{"compound": "CsFrAt2", "space_group": "P4/mmm", "method": "GGA-PBEsol", "conventional cell volume [Å³]": 200.4, "number of atoms in the cell": 4}
{"compound": "Zn2PI", "space_group": "Pna21", "method": "r2SCAN+rVV10", "conventional cell volume (16 atoms) [Å³]": 405.4}